PET-OMat-S (machine-learned potential) gives Zr3Cu2 [I4/mmm] a frequency of the lowest Γ-point optical mode (negative values denote imaginary frequencies) of 107.4 cm⁻¹.

HSE06 gives As on Ge's site next to Sb on Ge's site in diamond-cubic Ge [Fd-3m] (remark: shallow levels aren't counted) an upper limit of the stable charge-state range of 2 e and a min. stable charge state of 0 e.